First-principles data

* ZrPd2P2 in P-3m1: r2SCAN meta-GGA resistivity times mean free path, ρλ (along c) 7.990 10⁻¹⁶ Ω m²
* AgPb5Br12 in C2/m: r2SCAN+rVV10 largest spin moment within a sphere 0.31 μB
* KNaPrNbO5 in P4/nmm: r2SCAN meta-GGA electronic permittivity 3.37, ionic permittivity 9.49, refractive index 1.84, birefringence 0.059, reflectance below the gap 0.087, electronic polarisability 14.5 Å³ per formula unit
* Sc4AuGa3 in P4/mmm: r2SCAN meta-GGA shear modulus 37.4 GPa, Young's modulus 98.7 GPa, Poisson ratio 0.32, density 6.44 g/cm³, hydrostatic bulk modulus 90.3 GPa, universal anisotropy index 2.4